Calculated properties

DFT (r2SCAN) run on CuScGeSe₃ [#63] finished: me* = 0.42 m_e